Calculated properties

| Compound | Space group | Method | Remark | Magnetic moment [μB/formula unit] |
|---|---|---|---|---|
| intermetallic BaZnAl3 | I4mm | DFT-r2SCAN | - | 0.00 |
| Rb3SeS2 | P321 | r2SCAN+rVV10 | - | 0.00 |
| intermetallic Co3NiCu8 | P-3m1 | DFT-HSE06 | other calculations of this phase find no net moment | 7.03 |
| Tutton's salt Rb2Ni(SO4)2·6H2O | - | r2SCAN+U | - | 2.00 |
| Ba2Sb | I4/mmm | r2SCAN+rVV10 | the magnetic order is undecided | 0.00 |
| NiRhCl6 (nickel rhodium chloride) | C2 | DFT (LDA) | another spin order may be lower | 1.00 |
| FeSO3F | P21/c | DFT-r2SCAN | - | 0.00 |
| Mg3Hf2N4 (magnesium hafnium nitride) | R-3m | DFT-r2SCAN | - | 0.00 |
| intermetallic FePtPdNi | I-4m2 | BEEF-vdW | - | 4.30 |
| FeCuC (iron copper carbide) | P-3m1 | DFT-r2SCAN | the magnetic order is undecided | 2.74 |
| intermetallic Co2PtPdNi4 | Pmmm | DFT-PBE | another spin order may be lower | 7.11 |
| MoS2 | P-6m2 | rev-vdW-DF2 | - | 0.00 |
| HfVTe4 (hafnium vanadium telluride) | P2/m | vdW-DF-cx | - | 1.34 |
| Ag2Fe2SeTe3 | C2 | AM05 | not the ground state | 7.31 |
| RbNb6Se8 (rubidium niobium selenide) | P-3 | r2SCAN+rVV10 | - | 0.00 |
| WOSCl | C2/m | r2SCAN+rVV10 | - | 0.00 |
| intermetallic Co3NiFe4 | Im-3m | DFT-PBEsol | - | 16.63 |
| CsPd3PbTe2 (cesium palladium lead telluride) | R-3m | DFT-r2SCAN | the magnetic order is undecided | 0.86 |
| AlO(NO3) | P21/m | r2SCAN+rVV10 | - | 0.00 |
| CeP | Fm-3m | DFT (LDA) | - | 0.94 |
| intermetallic MnCo4Sn6 | Cm | DFT-r2SCAN | the magnetic order is undecided | 0.00 |
| PtFeCo6 | Fm-3m | DFT-PBEsol | another spin order may be lower | 12.85 |
| Ba2NiNbO6 (barium nickel niobium oxide) | Fm-3m | DFT-r2SCAN | - | 1.0 |
| intermetallic ZrNb2 | I4/mmm | DFT-r2SCAN | - | 0.00 |
| Mg13TlPb5 | P3m1 | DFT-PBEsol | - | 0.00 |
| Pr4As3Se | Cmmm | DFT-r2SCAN | 4f moments left out | 0.00 |
| HgIrF6 (mercury iridium fluoride) | R-3 | DFT-PBEsol | other calculations of this phase find no net moment | 1.00 |
| tellurium dichloride (TeCl2) | P21/m | r2SCAN+D4 | - | 0.00 |
| ScBeP (scandium beryllium phosphide) | I41md | DFT-r2SCAN | - | 0.00 |
| YHf2O5F | Pc | DFT-r2SCAN | - | 0.00 |
| intermetallic TaCo | Pm-3m | mBEEF | not the ground state | 1.84 |
| beta-platinum diiodide | - | DFT-r2SCAN | - | 0.00 |